First-principles data

formula & space group & method & result \\
\hline
SrYMg4Pt2 & Amm2 & HSE03 & unit cell volume 370.7 Å³; number of formula units Z 2 \\
rock-salt calcium selenide & - & DFT (PBE) & unit cell volume 213.9 Å³; number of atoms in the cell 8 \\